Computed values

r²SCAN run on Sc3AlO2 [P63/mmc] finished: lattice mismatch strain with SrTiO₃(111) for the best simple match that retains symmetry = 0.8 %